Computed values

Crystal & Space group & System & Theory & Result \\
\hline
diamond cubic Si & Fd-3m & Pt on Si's site next to Te on Si's site & r2SCAN meta-GGA & lowest energy found relative to the nearest-neighbour configuration for defects 3.85 Å apart in charge state 0 0.51 eV; lowest energy found relative to the nearest-neighbour configuration for defects 4.52 Å apart in charge state 0 0.82 eV; lowest energy found relative to the nearest-neighbour configuration for defects 5.45 Å apart in charge state 0 1.00 eV \\
C & Fd-3m & Be on C's site next to Ge on C's site & r2SCAN meta-GGA & lowest energy found relative to the nearest-neighbour configuration for defects 2.52 Å apart in charge state -2 -1.67 eV; lowest energy found relative to the nearest-neighbour configuration for defects 2.95 Å apart in charge state -2 -1.65 eV; lowest energy found relative to the nearest-neighbour configuration for defects 3.56 Å apart in charge state -2 -1.39 eV \\
BN & F-43m & Si on B's site next to Si on B's site & r2SCAN meta-GGA & lowest energy found relative to the nearest-neighbour configuration for defects 3.61 Å apart in charge state +2 -0.30 eV \\
zinc-blende gallium(III) antimonide & - & complex formed by Si substituting for Sb and Si substituting for Sb (SiSb–SiSb) & r2SCAN meta-GGA & lowest energy found relative to the nearest-neighbour configuration for defects 6.13 Å apart in charge state -2 -0.08 eV \\
MgO & Fm-3m & Sc on Mg's site next to Sc on Mg's site & r2SCAN meta-GGA & lowest energy found relative to the nearest-neighbour configuration for defects 4.21 Å apart in charge state +2 -0.10 eV \\
wurtzite zinc monoxide & P6_3mc, No. 186 & complex formed by a Zn vacancy and Na substituting for Zn (VZn–NaZn) & r2SCAN meta-GGA & lowest energy found relative to the nearest-neighbour configuration for defects 4.56 Å apart in charge state -3 -0.21 eV \\
α-Al2O3 & R-3c & Ge on Al's site next to Zr on Al's site & r2SCAN meta-GGA & lowest energy found relative to the nearest-neighbour configuration for defects 3.85 Å apart in charge state +2 0.05 eV \\
monoclinic hafnium dioxide & - & complex formed by an O vacancy and Y substituting for Hf (VO–YHf) & r2SCAN meta-GGA & lowest energy found relative to the nearest-neighbour configuration for defects 3.57 Å apart in charge state +1 0.30 eV; lowest energy found relative to the nearest-neighbour configuration for defects 3.73 Å apart in charge state +1 0.45 eV; lowest energy found relative to the nearest-neighbour configuration for defects 3.92 Å apart in charge state +1 0.36 eV; lowest energy found relative to the nearest-neighbour configuration for defects 4.28 Å apart in charge state +1 0.45 eV; lowest energy found relative to the nearest-neighbour configuration for defects 4.52 Å apart in charge state +1 0.40 eV; lowest energy found relative to the nearest-neighbour configuration for defects 4.77 Å apart in charge state +1 0.37 eV \\